Calculations on Na2CdSe2 (P3m1, #156) with r²SCAN+rVV10 yield a unit cell volume (Z = 1) of 122.8 Å³ and a volume per atom of 24.57 Å³. Calculations on RaSrSTe (Cm, #8) with hybrid DFT (HSE06) yield a unit cell volume of 1180 Å³ and a number of atoms in the cell of 32. Calculations on SrLi2Ag (Cmcm, #63) with DFT (r2SCAN) yield a unit cell volume of 422.6 Å³ and a number of atoms in the cell of 16. With DFT (r2SCAN), we obtain for Ca2Bi2O7 (Pnma) a unit cell volume of 620.8 Å³ and a number of atoms in the cell of 44.